{"formula": "Hg3BiClI2", "sg": "Pm", "xc": "r²SCAN+D4+SOC", "cell volume (7 atoms) [Å³]": 257.1}
{"formula": "Na2LiVF6", "sg": "C2/m", "xc": "r²SCAN+U", "volume of the conventional unit cell (20 atoms) [Å³]": 225.6}
{"formula": "sanguite (potassium trichloridocuprate(II))", "sg": "P21/c", "xc": "r2SCAN", "cell volume (20 atoms) [Å³]": 485.0}
{"formula": "Sn3STe5", "sg": "R3", "xc": "HSE06+D3(BJ)", "remark": "doubtful: it relaxed to a cell whose proportions differ from the given one's by over 8%", "unit cell volume (hexagonal axes, 27 atoms) [Å³]": 756.4}
{"formula": "ordered In0.25Ga0.375Al0.375N", "sg": "Pm", "xc": "PBEsol", "cell volume [Å³]": 191.7, "number of atoms in the cell": 16}
{"formula": "Au3Cu2", "sg": "C2/m", "xc": "EAM (force field)", "conventional cell volume (10 atoms) [Å³]": 150.3}
{"formula": "Sr2Ca2Bi2S", "sg": "I4/mmm", "xc": "rev-vdW-DF2", "cell volume V [Å³]": 475.8, "number of formula units Z": 2}
{"formula": "FeCo4Al5", "sg": "P4/mmm", "xc": "PBEsol", "volume of the conventional unit cell [Å³]": 112.9, "number of formula units Z": 1}
{"formula": "TiSnS2Se2", "sg": "C2/m", "xc": "PBE+D3(BJ)", "volume of the conventional unit cell [Å³]": 266.0, "number of atoms in the cell": 12}
{"formula": "La2NiI", "sg": "P63/mmc", "xc": "r²SCAN+rVV10", "conventional cell volume [Å³]": 246.1, "number of formula units Z": 2}
{"formula": "Al9Y3N2", "sg": "P-3m1", "xc": "PBEsol+SOC", "volume of the unit cell (14 atoms) [Å³]": 254.9}
{"formula": "AuRhO2", "sg": "R-3m", "xc": "r2SCAN", "volume of the unit cell (hexagonal axes) [Å³]": 152.4, "number of formula units Z": 3}
{"formula": "Pr2GeBrCl", "sg": "P3m1", "xc": "r²SCAN+rVV10", "conventional cell volume [Å³]": 152.4, "number of atoms in the cell": 5}
{"formula": "SnGeBi4Se8", "sg": "Cm", "xc": "vdW-DF2", "cell volume [Å³]": 905.7, "number of formula units Z": 2}
{"formula": "L12 TiIr3", "xc": "PBEsol", "unit cell volume (4 atoms) [Å³]": 56.32}
{"formula": "ScTa3", "sg": "P63/mmc", "xc": "r2SCAN", "volume of the conventional unit cell (Z = 2) [Å³]": 157.3, "volume per atom [Å³]": 19.66}